formula, space group, method, remark, result
tetragonal CuPrSb₂, P4/nmm, r²SCAN, 4f levels left out, distance to the convex hull 0.0 meV atom⁻¹; density of states at the Fermi energy 0.32 per eV per atom; Sommerfeld constant without mass enhancement 3.00 mJ/(mol K²); crystal density 7.60 g/cm³; SOC-corrected formation energy -0.775 eV/atom
monoclinic Co₂Zr₂Ge, C2/c, r²SCAN, -, distance to the convex hull 111 meV atom⁻¹; cohesive energy 5.37 eV/atom; density of states at the Fermi energy 0.78 per eV per atom; Sommerfeld constant without mass enhancement 9.15 mJ/(mol K²); crystal density 7.85 g/cm³
Li2Au, Pnma, r²SCAN, -, distance to the convex hull 0.0 meV atom⁻¹; cohesive energy 2.65 eV/atom; density of states at the Fermi energy 0.29 per eV per atom; Sommerfeld constant without mass enhancement 2.04 mJ/(mol K²); crystal density 7.56 g/cm³; SOC-corrected formation energy -0.464 eV/atom
tetragonal PtMn₂Hf₃, P4/mmm, r²SCAN, -, distance to the convex hull 113 meV atom⁻¹; cohesive energy 5.61 eV/atom; density of states at the Fermi energy 0.35 per eV per atom; Sommerfeld constant without mass enhancement 4.92 mJ/(mol K²); crystal density 14.21 g/cm³; SOC-corrected formation energy -0.410 eV/atom
TcBe22, Fd-3m, r²SCAN, -, distance to the convex hull 3 meV atom⁻¹; cohesive energy 3.98 eV/atom; density of states at the Fermi energy 0.14 per eV per atom; Sommerfeld constant without mass enhancement 7.8 mJ/(mol K²); crystal density 2.60 g/cm³
tetragonal AlIn₃Au₂, P4̄m2, r²SCAN, -, distance to the convex hull 51 meV atom⁻¹; cohesive energy 3.24 eV/atom; density of states at the Fermi energy 0.32 per eV per atom; Sommerfeld constant without mass enhancement 4.50 mJ/(mol K²); crystal density 9.55 g/cm³; SOC-corrected formation energy -0.330 eV/atom
tetragonal AlGaMn₆, P4/mmm, r²SCAN, -, distance to the convex hull 40 meV atom⁻¹; cohesive energy 3.36 eV/atom; density of states at the Fermi energy 0.67 per eV per atom; Sommerfeld constant without mass enhancement 12.72 mJ/(mol K²); crystal density 6.24 g/cm³
rhombohedral VZr₃Se₆, R3̄, r²SCAN, -, distance to the convex hull 0.0 meV atom⁻¹; cohesive energy 5.18 eV/atom; density of states at the Fermi energy 0.40 per eV per atom; Sommerfeld constant without mass enhancement 9.3 mJ/(mol K²); crystal density 5.78 g/cm³
hexagonal In₅PdLa₃, P6̄2m, r²SCAN, -, distance to the convex hull 0.0 meV atom⁻¹; cohesive energy 3.85 eV/atom; density of states at the Fermi energy 0.40 per eV per atom; Sommerfeld constant without mass enhancement 8.46 mJ/(mol K²); crystal density 7.50 g/cm³
orthorhombic Ga₂IrSr, Cmcm, r²SCAN, -, distance to the convex hull 28 meV atom⁻¹; cohesive energy 4.27 eV/atom; density of states at the Fermi energy 0.48 per eV per atom; Sommerfeld constant without mass enhancement 4.52 mJ/(mol K²); crystal density 8.11 g/cm³; SOC-corrected formation energy -0.610 eV/atom
tetragonal LaSr₄Se₅, I4/mmm, r²SCAN+rVV10, -, distance to the convex hull 22 meV atom⁻¹; cohesive energy 4.89 eV/atom; density of states at the Fermi energy 0.18 per eV per atom; Sommerfeld constant without mass enhancement 4.3 mJ/(mol K²); crystal density 4.94 g/cm³
orthorhombic ZnLaCaSi₃, Fmmm, r²SCAN, -, distance to the convex hull 4 meV atom⁻¹; cohesive energy 4.21 eV/atom; density of states at the Fermi energy 0.32 per eV per atom; Sommerfeld constant without mass enhancement 4.56 mJ/(mol K²); crystal density 4.27 g/cm³
triclinic IrRh₃Ni, P1̄, r²SCAN, -, distance to the convex hull 33 meV atom⁻¹; cohesive energy 5.60 eV/atom; density of states at the Fermi energy 1.24 per eV per atom; Sommerfeld constant without mass enhancement 14.60 mJ/(mol K²); crystal density 13.99 g/cm³; SOC-corrected formation energy 0.009 eV/atom
rhombohedral Ba₂Au₆SiBi, R3̄m, r²SCAN, -, distance to the convex hull 43 meV atom⁻¹; cohesive energy 3.72 eV/atom; density of states at the Fermi energy 0.25 per eV per atom; Sommerfeld constant without mass enhancement 5.9 mJ/(mol K²); crystal density 11.02 g/cm³; SOC-corrected formation energy -0.547 eV/atom
rhombohedral Y₈NSe₃S₄, R3̄m, r²SCAN, -, distance to the convex hull 58 meV atom⁻¹; cohesive energy 5.66 eV/atom; density of states at the Fermi energy 0.35 per eV per atom; Sommerfeld constant without mass enhancement 13.3 mJ/(mol K²); crystal density 5.27 g/cm³
orthorhombic Th₄SeS₃, Cmmm, r²SCAN, -, distance to the convex hull 5 meV atom⁻¹; cohesive energy 6.35 eV/atom; density of states at the Fermi energy 0.72 per eV per atom; Sommerfeld constant without mass enhancement 13.52 mJ/(mol K²); crystal density 9.49 g/cm³; SOC-corrected formation energy -1.942 eV/atom
orthorhombic CoNb₃B₇, Cmcm, r²SCAN, -, distance to the convex hull 41 meV atom⁻¹; cohesive energy 6.76 eV/atom; density of states at the Fermi energy 0.37 per eV per atom; Sommerfeld constant without mass enhancement 9.5 mJ/(mol K²); crystal density 6.89 g/cm³
Mg3Ag2Zn3, Pmmm, r²SCAN, -, distance to the convex hull 81 meV atom⁻¹; cohesive energy 2.01 eV/atom; density of states at the Fermi energy 0.24 per eV per atom; Sommerfeld constant without mass enhancement 4.56 mJ/(mol K²); crystal density 5.97 g/cm³
monoclinic In₂CdCu₂Se₅, Cm, r²SCAN+rVV10, -, distance to the convex hull 11 meV atom⁻¹; cohesive energy 3.40 eV/atom; density of states at the Fermi energy 0.005 per eV per atom; Sommerfeld constant without mass enhancement 0.11 mJ/(mol K²); crystal density 5.73 g/cm³
monoclinic Y₃SiTe₂, C2/c, r²SCAN+rVV10, -, distance to the convex hull 20 meV atom⁻¹; cohesive energy 5.25 eV/atom; density of states at the Fermi energy 0.31 per eV per atom; Sommerfeld constant without mass enhancement 4.44 mJ/(mol K²); crystal density 5.49 g/cm³; SOC-corrected formation energy -1.435 eV/atom
tetragonal Ga₄MgCa₅, P4/mmm, r²SCAN, -, distance to the convex hull 59 meV atom⁻¹; cohesive energy 2.75 eV/atom; density of states at the Fermi energy 0.48 per eV per atom; Sommerfeld constant without mass enhancement 11.3 mJ/(mol K²); crystal density 3.27 g/cm³
tetragonal Cu₂AgSbTe₄, I4̄2m, r²SCAN+rVV10, -, distance to the convex hull 43 meV atom⁻¹; cohesive energy 3.08 eV/atom; density of states at the Fermi energy 0.12 per eV per atom; Sommerfeld constant without mass enhancement 2.32 mJ/(mol K²); crystal density 6.20 g/cm³; SOC-corrected formation energy -0.046 eV/atom
orthorhombic Mg₄La₃Ba, Pmmm, r²SCAN, -, distance to the convex hull 45 meV atom⁻¹; cohesive energy 2.66 eV/atom; density of states at the Fermi energy 0.96 per eV per atom; Sommerfeld constant without mass enhancement 18.08 mJ/(mol K²); crystal density 4.02 g/cm³
hexagonal Cr₃V₂Ge, P6₃/mmc, r²SCAN, -, distance to the convex hull 219 meV atom⁻¹; cohesive energy 3.93 eV/atom; density of states at the Fermi energy 0.37 per eV per atom; Sommerfeld constant without mass enhancement 5.28 mJ/(mol K²); crystal density 7.23 g/cm³
cubic Y₄TeSe₃, Pm3̄m, r²SCAN+rVV10, -, distance to the convex hull 80 meV atom⁻¹; cohesive energy 5.36 eV/atom; density of states at the Fermi energy 0.52 per eV per atom; Sommerfeld constant without mass enhancement 9.84 mJ/(mol K²); crystal density 5.96 g/cm³; SOC-corrected formation energy -1.862 eV/atom
Pd6AuZn, C2/m, r²SCAN, -, distance to the convex hull 2 meV atom⁻¹; cohesive energy 3.90 eV/atom; density of states at the Fermi energy 0.93 per eV per atom; Sommerfeld constant without mass enhancement 17.60 mJ/(mol K²); crystal density 12.43 g/cm³; SOC-corrected formation energy -0.213 eV/atom
orthorhombic Pt₃Ru₂V₃, Immm, r²SCAN, -, distance to the convex hull 62 meV atom⁻¹; cohesive energy 5.90 eV/atom; density of states at the Fermi energy 0.80 per eV per atom; Sommerfeld constant without mass enhancement 15.12 mJ/(mol K²); crystal density 13.76 g/cm³; SOC-corrected formation energy -0.442 eV/atom
rhombohedral Al₃RhLa₂, R3̄m, r²SCAN, -, distance to the convex hull 54 meV atom⁻¹; cohesive energy 4.67 eV/atom; density of states at the Fermi energy 0.49 per eV per atom; Sommerfeld constant without mass enhancement 6.96 mJ/(mol K²); crystal density 6.12 g/cm³
orthorhombic AuYCaSi₃, Fmmm, r²SCAN, -, distance to the convex hull 26 meV atom⁻¹; cohesive energy 4.68 eV/atom; density of states at the Fermi energy 0.37 per eV per atom; Sommerfeld constant without mass enhancement 5.28 mJ/(mol K²); crystal density 5.54 g/cm³; SOC-corrected formation energy -0.757 eV/atom
rhombohedral Ga₂Pd₂Mg₂Ba, R3̄m, r²SCAN, -, distance to the convex hull 105 meV atom⁻¹; cohesive energy 3.31 eV/atom; density of states at the Fermi energy 0.55 per eV per atom; Sommerfeld constant without mass enhancement 9.17 mJ/(mol K²); crystal density 5.90 g/cm³
TaV4W3, Pmmm, r²SCAN, -, distance to the convex hull 73 meV atom⁻¹; cohesive energy 6.37 eV/atom; density of states at the Fermi energy 1.03 per eV per atom; Sommerfeld constant without mass enhancement 19.36 mJ/(mol K²); crystal density 13.21 g/cm³; SOC-corrected formation energy -0.048 eV/atom
orthorhombic Zn₂Nd, Imma, r²SCAN, -, distance to the convex hull 0.0 meV atom⁻¹; density of states at the Fermi energy 0.82 per eV per atom; Sommerfeld constant without mass enhancement 5.82 mJ/(mol K²); crystal density 7.21 g/cm³